First-principles data

r2SCAN predicts that AuGa₅Mg in P4/mmm, no. 123 has a wavelength of the reflectance dip of 570 nm and a R_min at the reflectivity dip of 75 %.